Calculated properties

| Crystal | Space group | Case | Functional | Remark | Result |
|---|---|---|---|---|---|
| Y2Pt2In | P4/mbm | - | r2SCAN | - | calculated band gap 0.00 eV |
| HgZnS2 | R3m | (01-15) surface | r2SCAN+rVV10 | may be polar | specific surface energy 0.57 J/m2 |